First-principles data

1. Pd3Cu3Ga2 [Pmmm]: LDA cell volume V (Z = 1) 102.7 Å³
2. Fe$_{4}$RhPd$_{3}$ [P4/mmm]: r2SCAN unit cell volume 109.6 Å³, number of atoms in the cell 8
3. Ge$_{3}$Si$_{2}$C [I$\bar{4}$m2]: GFN1-xTB (tight binding) unit cell volume 236.3 Å³, number of atoms in the cell 12
4. MgO$_{2}$ [Pa$\bar{3}$]: SevenNet-l3i5 (machine-learned potential) cell volume 117.5 Å³, number of atoms in the cell 12
5. MgAl$_{3}$ [P6$_{3}$/mmc]: LDA unit-cell volume (Z = 2) 136.5 Å³, volume per atom 17.07 Å³
6. Hf$_{2}$Sn [I4/mmm]: r2SCAN cell volume V 129.5 Å³, number of formula units Z 2
7. CsCuFe$_{2}$Se$_{4}$ [P2]: r2SCAN unit cell volume 238.2 Å³, number of atoms in the cell 8
8. In3GaSbPAs2 [Cm]: LDA volume of the unit cell 431.1 Å³, number of formula units Z 2, volume per atom 26.94 Å³
9. LuB$_{2}$C$_{2}$ [P4/mbm]: PBE volume of the unit cell 97.80 Å³, number of atoms in the cell 10
10. PbZrO3 [P4mm]: AM05 cell volume V 72.24 Å³, number of formula units Z 1
11. CsIO$_{3}$ [R3m]: r2SCAN cell volume V (hexagonal axes, 15 atoms) 309.2 Å³
12. WTiCSi [R3m]: r2SCAN volume of the unit cell (hexagonal axes) 156.8 Å³, number of atoms in the cell 12